Computed values

Co8Al (I4/mmm) | PET-OMat-S (machine-learned potential) | unit cell volume: 199.6 Å³ | number of formula units Z: 2
CsBS2 (I4/mcm) | r2SCAN meta-GGA | unit cell volume: 536.6 Å³ | number of atoms in the cell: 16
LaHfGe3 (P6_3/mmc) | r2SCAN meta-GGA | unit cell volume: 218.9 Å³ | number of formula units Z: 2
Sc2Pd8Zn2InGa3 (Immm) | r2SCAN meta-GGA | unit cell volume: 496.8 Å³ | number of formula units Z: 2
CuGaGeTe4 (I-4) | r2SCAN+rVV10 | unit cell volume (Z = 2): 410.2 Å³
LaTeBr (Pmmn) | r2SCAN+D4 | unit cell volume (6 atoms): 238.9 Å³
NaHTe (P4/nmm) | DFT-LDA | unit cell volume (6 atoms): 140.1 Å³ | volume per atom: 23.36 Å³
RbCaCO3F (P-6m2) | GGA-PBEsol | unit cell volume (Z = 1): 103.8 Å³
HfFeHg4 (F-43m) | SevenNet-l3i5 (machine-learned potential) | unit cell volume: 520.6 Å³ | number of atoms in the cell: 24 | volume per atom: 21.69 Å³
SrRuSn3 (I4mm) | GGA-PBEsol | unit cell volume (Z = 2): 252.4 Å³
CdAl4As4Se (R3m) | r2SCAN meta-GGA | unit cell volume (hexagonal axes, Z = 3): 715.4 Å³
La7Hf (Fm-3m) | DFT-LDA | unit cell volume: 961.9 Å³ | number of atoms in the cell: 32
rock-salt ZnO (Fm-3m) | vdW-DF-cx | unit cell volume (8 atoms): 78.10 Å³
Mg8Rh2Cu (C2/m) | r2SCAN meta-GGA | unit cell volume: 390.5 Å³ | number of formula units Z: 2
RbZn4AsP2 (P4/mmm) | r2SCAN meta-GGA | unit cell volume: 170.3 Å³ | number of atoms in the cell: 8 | volume per atom: 21.29 Å³
VBO3 (C2/c) | GGA-PBE | unit cell volume: 326.4 Å³ | number of formula units Z: 8